Sc2NbRh5 (Pbam) was studied in DFT (r2SCAN), where its interband ε2 (0.5 eV) equals 93, its interband ε2 (0.75 eV) equals 58, its interband ε2 (1 eV) equals 43, its interband ε2 (1.25 eV) equals 38, its interband ε2 (1.5 eV) equals 33 and its interband ε2 (2 eV) equals 25.
C₁₆H₈Ag₂F₆N₂O₄ (C2/c) was studied in r2SCAN+rVV10, where its mean electron mass equals 3.50 electron masses.
Holes in BiWSbO6 (C2) was studied in HSE06 + spin-orbit coupling, where its Seebeck coefficient at 900 K (doping 1e+18 per cm³) equals 756 μV/K, its Seebeck coefficient at 900 K (doping 1e+19 per cm³) equals 558 μV/K, its Seebeck coefficient at 900 K (doping 1e+20 per cm³) equals 360 μV/K and its Seebeck coefficient at 900 K (doping 1e+21 per cm³) equals 165 μV/K.
Within r2SCAN+D3(BJ), alpha-KrF2 (I4/mmm) (at 4 GPa) is found to have a volume of 15.5 Å³ per atom.
Within DFT (r2SCAN), Pd₃Rb₂S₄ (Fddd) (temperature: 300 K) is found to have a frequency below which heat is carried in 100 nm grains (50%) of 90 cm-1 and a frequency below which heat is carried in 100 nm grains (90%) of 159 cm-1.
Within hybrid DFT (HSE06), a (100) slab of Ni₅Pd₂Co₂ (C2/m) (thickness t = 15.4 Å) is found to have a density of states within about 0.2 eV of the Fermi level of 0.241 states/eV per atom, a spin polarisation near the Fermi level of -9.36 % and a largest spin moment on one atom of 2.499 μB.
Within r2SCAN+U, VSrSi₂O₆ (C2/c) is found to have an energy above hull of 0.0 meV/atom and a density of 4.07 g/cm³.
Bi₂OS₂ (Ibam) was studied in r2SCAN+rVV10, where its energy of formation equals -0.71 eV per atom.
Within DFT (r2SCAN), Al₂GeSe (I4̄2d) is found to have a mean static permittivity of 12.2, a mean polar phonon of 39 meV and a mean phonon of 27 meV.
Bi₂MgCaBa (Cmc2₁) was studied in r2SCAN+rVV10, where its electron mass (along a) equals 0.14 m_e, its electron mass (along c) equals 0.68 m_e and its electron mass (along b) equals 0.86 m_e.
Within r2SCAN+U+rVV10, Cr₃SeI₆Br (P3m1) is found to have a mean electron mass of 0.85 electron masses.
Within DFT (r2SCAN), Bi₂Pt₄Ti₃Sb₂ (I4̄2m) is found to have a rms displacement along one axis at 298 K (Ti) of 0.072 Å, a rms displacement along one axis at 298 K (Pt) of 0.073 Å, a rms displacement along one axis at 298 K (Bi) of 0.078 Å and a rms displacement along one axis at 298 K (Sb) of 0.073 Å.
Within PET-OMAD-S (machine-learned potential), ordered Na₀.₅Rb₀.₅Au (P4/mmm) is found to have a volume of 26.7 Å³ per atom.
ordered In₀.₄Ga₀.₆As₀.₈P₀.₂ (I4̄m2) was studied in hybrid DFT (HSE06), where its calculated smallest direct gap equals 0.982 eV and its hole mass (harmonic mean over directions) equals 0.131 m_e.
ZrGaCuSe₃ (Cmcm) was studied in DFT (r2SCAN), where its hydrostatic bulk modulus equals 38.5 GPa.
Within r2SCAN+rVV10, AlCaRbTe₃ (Cmcm) is found to have a distance to the next valence band of 0.00 eV.
Within vdW-DF, CS2 (P42/mnm) (+1.5% biaxial strain in the (001) plane) is found to have a calculated smallest direct gap of 2.816 eV.
VZn₂S₄ (I4̄) was studied in DFT (r2SCAN), where its net moment equals 0.14 μB per atom.
Within hybrid DFT (HSE06), Si at the Al position in Al₅₀N₅₀ glass (at.%) (avg. over sites) (remark: this method failed its lab check in oxides; a learned potential made the glass; the carrier often lies away from the defect) is found to have a transition level above valence band (+1/0) of 2.96 eV and a transition level below conduction band (+1/0) of 0.56 eV.
Y3GeC (Pnma) was studied in DFT (r2SCAN), where its nearest neighbours (Y–C) equals 2.49 Å and its nearest neighbours (Y–Ge) equals 2.91 Å.
MgZrFe4 (F-43m) was studied in EAM (force field), where its volume equals 14.0 Å³ per atom.
Within DFT (r2SCAN), Mo₆WTa₂ (C2/m) is found to have a states at the Fermi level per eV per atom of its element (Ta 5d) of 0.42, a states at the Fermi level per eV per atom of its element (W 5d) of 0.30 and a states at the Fermi level per eV per atom of its element (Mo 4d) of 0.38.
Within r2SCAN+U, CrIn₃F₆ (P4/mnc) is found to have a largest spin moment within a sphere of 2.42 μB, a mean spin splitting in the top 1 eV of filled states of 0.012 eV, a mean spin splitting in the bottom 1 eV of empty states of 0.017 eV and a best other order less best altermagnet of -0.4 meV per magnetic atom.
Within DFT (r2SCAN), Ga₅Ni₂La₄ (P2/m) is found to have an electrons per atom (filled shells, La 5d) of 2.2, a band centre from the Fermi level (filled shells, La 5d) of -1.90 eV, an electrons per atom (filled shells, La 4f) of 0.2, a band centre from the Fermi level (filled shells, La 4f) of -1.28 eV, an electrons per atom (filled shells, Ni 3d) of 8.9 and a band centre from the Fermi level (filled shells, Ni 3d) of -1.91 eV.